SrZn$_2$WN$_4$ in I$\bar{4}$2m, #121 by DFT-r2SCAN → maximum longitudinal piezoelectric stress coefficient 0.33 C/m2, maximum longitudinal piezoelectric strain coefficient 2.9 pC/N, max. shear d coefficient 7.1 pC/N, magnitude of d$_h$ 0.0 pC/N, maximum longitudinal piezoelectric voltage coefficient 21.5 mV m/N, square of the maximum thickness-mode electromechanical coupling factor 0.4 %
La$_3$Ga$_5$HfO$_{14}$ in P321, #150 by DFT-r2SCAN → maximum longitudinal piezoelectric stress coefficient 0.24 C/m2, maximum longitudinal piezoelectric strain coefficient 2.5 pC/N, max. shear d coefficient 5.7 pC/N, magnitude of d$_h$ 0.0 pC/N, maximum longitudinal piezoelectric voltage coefficient 15.1 mV m/N, square of the maximum thickness-mode electromechanical coupling factor 0.2 %
Sr5Ca3Si4 in Pm by DFT-r2SCAN → maximum longitudinal piezoelectric stress coefficient 0.21 C/m2, maximum longitudinal piezoelectric strain coefficient 5.0 pC/N, max. shear d coefficient 7.6 pC/N, magnitude of d$_h$ 1.4 pC/N, maximum longitudinal piezoelectric voltage coefficient 24.1 mV m/N, square of the maximum thickness-mode electromechanical coupling factor 0.3 %